First-principles data

Q: What does r²SCAN+rVV10 give for double perovskite Cs2LiLuCl6?
A: The total magnetic moment is 0.00 μB per formula unit.

Task: estimate the DFT-r2SCAN result for Mn4SbAs3 (space group P-6m2, no. 187).
Answer: total magnetic moment 14.83 μB per formula unit

Task: estimate the DFT-HSE06 result for CaCu3SiGe3O12 (space group R-3) (remark: another spin order may be lower).
Answer: magnetic moment per formula unit 3.0 μB

Task: estimate the r²SCAN+rVV10 result for PbThOS2 (space group P4/nmm, no. 129).
Answer: net moment per formula unit 0.00 μB

Task: estimate the r²SCAN+rVV10 result for TlGdAgTe3 (space group Cmcm, no. 63).
Answer: total magnetic moment per formula unit 0.00 μB

Q: What does DFT-r2SCAN give for Ti4N5 (space group P-4m2, no. 115)?
A: The magnetic moment is 0.00 μB/formula unit.

Task: estimate the DFT-r2SCAN result for Co21Cu6Al25Ge2 (space group R-3m, no. 166) (remark: the magnetic order is undecided).
Answer: magnetic moment 13.07 μB/formula unit

Q: What does DFT-r2SCAN give for In2C (space group I4/mmm, no. 139)?
A: The M_tot per f.u. is 0.00 μ_B.

Q: What does r²SCAN+rVV10 give for BiInSe2 (space group R-3m, no. 166)?
A: The M_tot per f.u. is 0.00 μ_B.

Q: What does r²SCAN+U give for ZrVO4 (space group P2/c, no. 13)?
A: The total magnetic moment is 0.00 μB/formula unit.

Q: What does DFT-r2SCAN give for CrMn (space group Pm-3m, no. 221)?
A: The magnetic moment is 0.7 μB/formula unit.

Task: estimate the DFT-r2SCAN result for CrThS3 (space group Pnma, no. 62).
Answer: total spin moment per formula unit 0.00 μB

Q: What does AM05 give for NbNi3 (space group Pm-3m, no. 221)?
A: The net moment per formula unit is 0.29 μB.

Q: What does r²SCAN+D3 give for sodium azanide (space group Cmcm, no. 63)?
A: The total spin moment is 0.00 μB/formula unit.

Task: estimate the DFT-PBE result for Co2FeAl (space group Fm-3m).
Answer: total spin moment 4.93 μB per formula unit

Q: What does DFT-r2SCAN give for Na2CaNpF8 (space group I-4m2, no. 119)?
A: The net moment per formula unit is 3.0 μB.